[PBEsol] Ge2STe (R-3m) (remark: doubtful: the gap is so narrow that the bands may be crossed or inverted): calculated lowest direct band-gap energy E_dir = 0.025 eV
[HSEsol] Sr2ScNbO6 (Amm2), -1.5% biaxial strain in the (010) plane: calculated lowest direct band-gap energy E_dir = 2.691 eV
[GW (G0W0 from PBEsol)] AlN, +3% [1-100] uniaxial strain: calculated lowest direct band-gap energy E_dir = 5.691 eV [measured: unstrained AlN (2H, P63mc): band gap 6.2 eV (300 K)]
[GW (G0W0 from PBE)] ZnO (F-43m), -0.75% biaxial strain in the (001) plane: calculated lowest direct band-gap energy E_dir = 1.789 eV [measured: unstrained ZnO (zinc blende, F-43m): band gap 3.27 eV]
[PBE] Sc3AlIn2N6 (C2/m, No. 12): calculated lowest direct band-gap energy E_dir = 0.943 eV
[HSE06] NaYSe2 (R-3m, No. 166): calculated lowest direct band-gap energy E_dir = 3.745 eV
[HSE06@PBE] SrS (Fm-3m, No. 225), at the lattice parameters of CaS: calculated lowest direct band-gap energy E_dir = 3.488 eV [measured: unstrained SrS (NaCl structure, Fm-3m): smallest direct gap 4.83 eV (2 K, at X)]
[GFN1-xTB (tight binding)] ordered Zr0.5Ti0.5Se2 (I-4m2, No. 119), +3% [100] uniaxial strain, lateral dimensions fixed (remark: doubtful: the cell isn't fully relaxed): calculated lowest direct band-gap energy E_dir = 0.080 eV
[GW (G0W0 from PBE)] SiC (P3m1, No. 156), -1.5% (0001) biaxial strain: calculated lowest direct band-gap energy E_dir = 2.928 eV [measured: unstrained SiC (3C, F-43m): smallest direct gap 5.8 eV (X5v-X1c critical point transition, assigned with band calculation, reflectivity)]
[LDA] ordered Hf0.5Ti0.5O2 (Pc, No. 7), (010) slab, 4.9 Å thick: calculated lowest direct band-gap energy E_dir = 3.467 eV
[HSE06@PBE] antifluorite Rb2Se (Fm-3m, No. 225), +1.5% (001) biaxial strain: calculated lowest direct band-gap energy E_dir = 2.878 eV
[PBEsol] Mg2SiO4 (Fd-3m, No. 227), -1.6% (001) biaxial strain: calculated lowest direct band-gap energy E_dir = 5.102 eV [measured: unstrained Mg2SiO4 (forsterite, Pnma): band gap 8.4 eV (single crystal)]